Computed values

Hf-Mn-Pd compound HfMn2Pd9 [#123] / r²SCAN / hull distance: 7 meV atom⁻¹ / cohesive energy: 4.68 eV per atom / DOS at the Fermi level: 0.59 per eV per atom / unenhanced Sommerfeld coefficient γ: 16.6 mJ/(mol K²) / density: 11.36 g/cm^3 / ΔE_f with SOC: -0.538 eV per atom
Sc-Rh-Sn compound ScRh2Sn2 [#59] / r²SCAN / hull distance: 25 meV atom⁻¹ / cohesive energy: 5.06 eV per atom / DOS at the Fermi level: 0.31 per eV per atom / unenhanced Sommerfeld coefficient γ: 3.60 mJ/(mol K²) / density: 8.48 g/cm^3 / ΔE_f with SOC: -0.766 eV per atom
Ca-Pb compound CaPb3 [#221] / PBEsol, harmonic, at constant volume / constant-volume heat capacity at 298 K (PBEsol, harmonic approximation): 98.4 J/(mol K)
Zr-Ga-Sn compound Zr6GaSn [#200] / r²SCAN / hull distance: 66 meV atom⁻¹ / cohesive energy: 5.38 eV per atom / DOS at the Fermi level: 0.89 per eV per atom / unenhanced Sommerfeld coefficient γ: 16.72 mJ/(mol K²) / density: 7.07 g/cm^3 / ΔE_f with SOC: -0.353 eV per atom